Simulation summary

Calculations on CsK2O6Rb2Re in #12 with r2SCAN+SOC yield a valence-band spin splitting of 0.00 meV, a linear-in-k valence-band spin-splitting parameter of 0.00 eV Å, a spin-orbit-induced spin splitting in the conduction band of 0.00 meV and a linear spin-splitting coefficient of the conduction band of 0.00 eV Å.
Calculations on Cs2RbYBr6 (cesium rubidium yttrium bromide) in #14 with r2SCAN+SOC yield a valence-band spin splitting of 0.00 meV, a linear-in-k valence-band spin-splitting parameter of 0.00 eV Å, a spin-orbit-induced spin splitting in the conduction band of 0.00 meV and a linear spin-splitting coefficient of the conduction band of 0.00 eV Å.
Calculations on O2Sb2Se in #139 with r2SCAN+SOC yield a valence-band spin splitting of 0.00 meV, a linear-in-k valence-band spin-splitting parameter of 0.00 eV Å, a spin-orbit-induced spin splitting in the conduction band of 0.00 meV and a linear spin-splitting coefficient of the conduction band of 0.00 eV Å.
With r2SCAN+SOC, we obtain for At2CaCl2Cs2 in #139 a valence-band spin splitting of 0.00 meV, a linear-in-k valence-band spin-splitting parameter of 0.00 eV Å, a spin-orbit-induced spin splitting in the conduction band of 0.00 meV and a linear spin-splitting coefficient of the conduction band of 0.00 eV Å.
With r2SCAN+SOC, we obtain for β′-diarsenic tritelluride in #11 a valence-band spin splitting of 0.00 meV, a linear-in-k valence-band spin-splitting parameter of 0.00 eV Å, a spin-orbit-induced spin splitting in the conduction band of 0.00 meV and a linear spin-splitting coefficient of the conduction band of 0.00 eV Å.
Calculations on Ag2Br3ClHg in #8 with r2SCAN+SOC yield a valence-band spin splitting of 36 meV, a spin-orbit-induced spin splitting in the conduction band of 0.00 meV and a linear spin-splitting coefficient of the conduction band of 0.06 eV Å.
With r2SCAN+SOC, we obtain for Ba2TiTaS6 (barium titanium tantalum sulfide) in #166 a valence-band spin splitting of 0.00 meV, a linear-in-k valence-band spin-splitting parameter of 0.00 eV Å, a ΔSO (conduction band) of 0.14 eV, a spin-orbit-induced spin splitting in the conduction band of 0.00 meV and a linear spin-splitting coefficient of the conduction band of 0.00 eV Å.
With r2SCAN+SOC, we obtain for C10H16O10Zn in #2 a valence-band spin splitting of 0.00 meV, a linear-in-k valence-band spin-splitting parameter of 0.00 eV Å, a spin-orbit-induced spin splitting in the conduction band of 0.00 meV and a linear spin-splitting coefficient of the conduction band of 0.00 eV Å.